Calculated properties

| compound | space group | method | result |
|---|---|---|---|
| monoclinic Co3Sb5As | #10 | r²SCAN | energy above hull (E_hull) 67 meV atom⁻¹; cohesive energy per atom 3.40 eV/atom; Fermi-level density of states 0.29 per eV per atom; unrenormalized Sommerfeld coefficient γ0 6.12 mJ/(mol K²); mass density 8.21 g/cm³; energy of formation including the spin-orbit interaction -0.086 eV/atom |
| monoclinic BiHfSe | #12 | r²SCAN+rVV10 | energy above hull (E_hull) 82 meV atom⁻¹; cohesive energy per atom 4.81 eV/atom; Fermi-level density of states 0.26 per eV per atom; unrenormalized Sommerfeld coefficient γ0 1.83 mJ/(mol K²); mass density 9.98 g/cm³; energy of formation including the spin-orbit interaction -0.826 eV/atom |
| HfGa4Al | P21/m | r²SCAN | energy above hull (E_hull) 121 meV atom⁻¹; cohesive energy per atom 3.73 eV/atom; Fermi-level density of states 0.30 per eV per atom; unrenormalized Sommerfeld coefficient γ0 4.26 mJ/(mol K²); mass density 7.74 g/cm³; energy of formation including the spin-orbit interaction -0.175 eV/atom |
| orthorhombic Fe5Co6Ir | #65 | r²SCAN | energy above hull (E_hull) 18 meV atom⁻¹; cohesive energy per atom 5.07 eV/atom; Fermi-level density of states 0.54 per eV per atom; unrenormalized Sommerfeld coefficient γ0 15.2 mJ/(mol K²); mass density 9.74 g/cm³; energy of formation including the spin-orbit interaction -0.168 eV/atom |
| tetragonal SrRuIrAs2 | #119 | r²SCAN | energy above hull (E_hull) 0.0 meV atom⁻¹; cohesive energy per atom 4.96 eV/atom; Fermi-level density of states 0.36 per eV per atom; unrenormalized Sommerfeld coefficient γ0 4.25 mJ/(mol K²); mass density 8.73 g/cm³; energy of formation including the spin-orbit interaction -0.753 eV/atom |
| cubic Ba2RuNbO6 | #225 | r²SCAN | energy above hull (E_hull) 11 meV atom⁻¹; cohesive energy per atom 6.08 eV/atom; Fermi-level density of states 0.35 per eV per atom; unrenormalized Sommerfeld coefficient γ0 8.3 mJ/(mol K²); mass density 7.05 g/cm³ |
| tetragonal ScTa2Ga4 | #139 | r²SCAN | energy above hull (E_hull) 38 meV atom⁻¹; cohesive energy per atom 4.89 eV/atom; Fermi-level density of states 0.34 per eV per atom; unrenormalized Sommerfeld coefficient γ0 5.60 mJ/(mol K²); mass density 9.51 g/cm³; energy of formation including the spin-orbit interaction -0.422 eV/atom |
| monoclinic Sc7Zr3 | #12 | r²SCAN | energy above hull (E_hull) 74 meV atom⁻¹; cohesive energy per atom 4.46 eV/atom; Fermi-level density of states 1.16 per eV per atom; unrenormalized Sommerfeld coefficient γ0 27.3 mJ/(mol K²); mass density 4.04 g/cm³ |